Calculated properties

r²SCAN+U+rVV10 predicts that the (10-11) surface of Cs3Cr2Cl9 [P63/mmc] (ending in Cl over Cs) has an outward relaxation of surface Cl atoms relative to the slab center of -0.03 Å.

LDA gives a nanosheet of HgSe2Sn (two layers, turned 180°, Se over Sn) a bilayer binding energy of 0.227 J m⁻².

r²SCAN gives Sr2SnGe [Amm2] an EFG Vzz (Sn) of -20.5 ×10²¹ V/m², an EFG asymmetry parameter η at the Sn site of 0.63, an EFG Vzz (Ge) of -11.5 ×10²¹ V/m², an EFG asymmetry parameter η at the Ge site of 0.56, a magnitude of the Ge quadrupole coupling constant of 54.7 MHz and a position of the highest-frequency peak in the germanium NQR spectrum of 8.88 MHz.

r²SCAN gives ordered MgZn2Sb1.5As0.5 [Cm] a density of states N(E) averaged over approximately EF ± 0.4 eV of 0.117 states/eV per atom.

r²SCAN predicts that AgF8Tl2 [C2/m] has a mean Bader charge on thallium atoms of 1.98 e, a mean Bader charge on silver atoms of 1.35 e and a mean Bader charge on fluorine atoms of -0.66 e.

r²SCAN+rVV10 predicts that CoCs2Pt2Se4 [Fmmm] has a computed Eg^dir of 1.03 eV and a computed band gap including spin-orbit coupling of 0.92 eV.

r²SCAN gives Ga2PdSr8 [C2/m] a V/N of 37.5 Å³ per atom.

HISS gives Gd2B3C2 [Cmmm] a density of states N(E) averaged over approximately EF ± 0.4 eV of 0.190 states/eV per atom, a spin polarization near EF of 13.48 % and a largest atomic spin magnetic moment of 6.993 Bohr magnetons.

r²SCAN predicts that In_Si substitutional defect at the Si(111)/C49-TiSi2(131) interface (1.3×10¹⁴ per cm²) (remark: a nearly equal site gives another shift; an idealized interface; this method failed its lab check) has a Schottky barrier height for electrons of 0.43 eV and a Schottky barrier height to p-type material, φBp of 0.35 eV.

HSE06 predicts that zinc aluminate spinel has a heat of formation of -2.76 eV atom⁻¹. Experimentally, it has a formation enthalpy of -493.6 kcal/mol (gahnite, 298 K).

r²SCAN with HSE06's shift gives glassy 57.5ZnO–32GeO2–10.5In2O3 (mol%) (remark: a learned potential made the glass) an index of refraction at 633 nm of 1.946.

PBEsol0 gives CaIO6RbSr [R3] (at 10 GPa) a computed band gap of 6.22 eV.